According to HSE06, TaNb2Mo5 (Fmmm) has a unit cell volume (32 atoms) of 518.3 Å³ and a volume per atom of 16.20 Å³.
At the LDA level, RhKF$_6$ (R$\bar{3}$, no. 148) shows a unit cell volume (hexagonal axes) of 303.2 Å³, a number of formula units Z of 3 and a volume per atom of 12.63 Å³.
According to r²SCAN+rVV10, Re$_3$Se$_7$Br$_7$ (P31c, no. 159) has a unit cell volume of 1846 Å³ and a number of formula units Z of 4.
At the r²SCAN level, Zr$_2$O (P$\bar{3}$m1, no. 164) shows a unit cell volume (3 atoms) of 48.27 Å³ and a volume per atom of 16.09 Å³.